r2SCAN+U predicts that TlAgPuBr5 (C2/c) has an energy above the convex hull of 44 meV/atom and a D_calc of 5.55 g/cm3.
r2SCAN+U+rVV10 gives MoKOCl4 (P21/c) an energy above the convex hull of 0.0 meV/atom and a D_calc of 2.88 g/cm3.
r2SCAN+rVV10 predicts that Cs2SnS2 (P21/c) has an energy above the convex hull of 75 meV/atom, an atomization energy per atom of 3.34 eV atom⁻¹, a D_calc of 4.04 g/cm3 and a ΔHf (incl. SOC) of -1.107 eV atom⁻¹.
r2SCAN+U predicts that MgCrVP2O8F2 (P-1) has an energy above the convex hull of 39 meV/atom and a D_calc of 3.39 g/cm3.
r2SCAN+rVV10 predicts that BiRbS2 (R-3m) has an energy above the convex hull of 0.0 meV/atom, an atomization energy per atom of 3.32 eV atom⁻¹, a D_calc of 5.25 g/cm3 and a ΔHf (incl. SOC) of -0.845 eV atom⁻¹.
r2SCAN+rVV10 predicts that Sr3AsP (C2/c) has an energy above the convex hull of 100 meV/atom, an atomization energy per atom of 3.70 eV atom⁻¹ and a D_calc of 3.57 g/cm3.
r2SCAN+U gives VCr3Li4O8 (P2/m) an energy above the convex hull of 5 meV/atom and a D_calc of 4.28 g/cm3.
r2SCAN+rVV10 gives AcNaFr2Br6 (Fm-3m) an energy above the convex hull of 33 meV/atom, a D_calc of 4.93 g/cm3 and a ΔHf (incl. SOC) of -2.094 eV atom⁻¹.
r2SCAN gives Bi6ZnO16S2 (C2) an energy above the convex hull of 0.0 meV/atom, an atomization energy per atom of 4.14 eV atom⁻¹, a D_calc of 7.54 g/cm3 and a ΔHf (incl. SOC) of -1.368 eV atom⁻¹.
r2SCAN predicts that Ta2FeNiSn2 (I-42d) has an energy above the convex hull of 0.0 meV/atom, an atomization energy per atom of 5.45 eV atom⁻¹, a D_calc of 11.3 g/cm3 and a ΔHf (incl. SOC) of -0.159 eV atom⁻¹.
r2SCAN+rVV10 gives Ga2SbTe4 (P4/nnc) an energy above the convex hull of 3 meV/atom, an atomization energy per atom of 3.00 eV atom⁻¹, a D_calc of 5.68 g/cm3 and a ΔHf (incl. SOC) of -0.294 eV atom⁻¹.
r2SCAN+rVV10 gives Na2BaTiSe4 (I-42m) an energy above the convex hull of 40 meV/atom, an atomization energy per atom of 4.10 eV atom⁻¹ and a D_calc of 3.98 g/cm3.
r2SCAN+U predicts that pyroxene MnNaGe2O6 has an energy above the convex hull of 3 meV/atom and a D_calc of 4.56 g/cm3.
r2SCAN+rVV10 predicts that ZrNH3F4 (P-1) has an energy above the convex hull of 0.0 meV/atom, an atomization energy per atom of 4.86 eV atom⁻¹ and a D_calc of 3.55 g/cm3.
r2SCAN+rVV10 predicts that Bi8Na2Se13 (C2/m) has an energy above the convex hull of 18 meV/atom, an atomization energy per atom of 3.08 eV atom⁻¹, a D_calc of 6.90 g/cm3 and a ΔHf (incl. SOC) of -0.474 eV atom⁻¹.
r2SCAN+rVV10 predicts that Sr2Zn2Sb3 (C2/m) has an energy above the convex hull of 0.0 meV/atom, an atomization energy per atom of 3.01 eV atom⁻¹, a D_calc of 5.59 g/cm3 and a ΔHf (incl. SOC) of -0.772 eV atom⁻¹.
r2SCAN+rVV10 predicts that CdSb4Se7 (P-3m1) has an energy above the convex hull of 20 meV/atom, an atomization energy per atom of 2.96 eV atom⁻¹, a D_calc of 6.03 g/cm3 and a ΔHf (incl. SOC) of -0.334 eV atom⁻¹.
r2SCAN gives BeGeAs2 (I-42d) an energy above the convex hull of 0.0 meV/atom, an atomization energy per atom of 3.60 eV atom⁻¹ and a D_calc of 4.86 g/cm3.
r2SCAN+U+rVV10 predicts that InTi2I6 (C2) has an energy above the convex hull of 54 meV/atom, a D_calc of 4.67 g/cm3 and a ΔHf (incl. SOC) of -0.804 eV atom⁻¹.
r2SCAN predicts that Sr3Te4O11 (P-1) has an energy above the convex hull of 0.0 meV/atom, an atomization energy per atom of 4.50 eV atom⁻¹, a D_calc of 5.22 g/cm3 and a ΔHf (incl. SOC) of -1.951 eV atom⁻¹.
r2SCAN+rVV10 predicts that C10H12Cl2CuN4O2 (P-1) has an energy above the convex hull of 283 meV/atom, an atomization energy per atom of 4.62 eV atom⁻¹ and a D_calc of 1.93 g/cm3.
r2SCAN+rVV10 predicts that La2Te2S (Ibam) has an energy above the convex hull of 70 meV/atom, an atomization energy per atom of 5.35 eV atom⁻¹, a D_calc of 5.64 g/cm3 and a ΔHf (incl. SOC) of -2.040 eV atom⁻¹.
r2SCAN+U predicts that Co2Ba2CsF11 (I-4m2) has an energy above the convex hull of 0.0 meV/atom and a D_calc of 4.45 g/cm3.
r2SCAN+U predicts that CoZnMg6O8 (P4/mmm) has an energy above the convex hull of 14 meV/atom and a D_calc of 4.39 g/cm3.
r2SCAN predicts that EuLiBS3 (Pnma) has an energy above the convex hull of 13 meV/atom, an atomization energy per atom of 4.57 eV atom⁻¹ and a D_calc of 3.81 g/cm3.
r2SCAN predicts that Mg2Ag2SeO6 (C2/m) has an energy above the convex hull of 37 meV/atom, an atomization energy per atom of 4.01 eV atom⁻¹ and a D_calc of 5.19 g/cm3.
r2SCAN+rVV10 gives CsAtF (I4/mmm) an energy above the convex hull of 12 meV/atom, a D_calc of 5.80 g/cm3 and a ΔHf (incl. SOC) of -1.913 eV atom⁻¹.
r2SCAN+rVV10 gives Cu2CsI3 (Cmcm) an energy above the convex hull of 6 meV/atom, an atomization energy per atom of 2.96 eV atom⁻¹, a D_calc of 5.23 g/cm3 and a ΔHf (incl. SOC) of -0.712 eV atom⁻¹. When Cu2CsI3 (Cmcm) is measured, the density is 5.01 g/cm³ (single crystal).
r2SCAN gives ordered KHg0.5Cd0.5F3 (P21/c) an energy above the convex hull of 4 meV/atom, an atomization energy per atom of 3.29 eV atom⁻¹, a D_calc of 5.03 g/cm3 and a ΔHf (incl. SOC) of -2.431 eV atom⁻¹.
r2SCAN+rVV10 gives SrY2S4 (Fd-3m) an energy above the convex hull of 107 meV/atom, an atomization energy per atom of 5.65 eV atom⁻¹ and a D_calc of 3.31 g/cm3. In experiments on SrY2S4 (Th3P4 type, I-43d), the density is 4.2 g/cm³ (pycnometer).
r2SCAN+rVV10 gives Ca3MgI8 (R-3m) an energy above the convex hull of 11 meV/atom, an atomization energy per atom of 3.36 eV atom⁻¹, a D_calc of 4.11 g/cm3 and a ΔHf (incl. SOC) of -1.662 eV atom⁻¹.
r2SCAN gives Tl2AlF5 (Cmcm) an energy above the convex hull of 12 meV/atom, an atomization energy per atom of 4.44 eV atom⁻¹, a D_calc of 6.06 g/cm3 and a ΔHf (incl. SOC) of -2.870 eV atom⁻¹.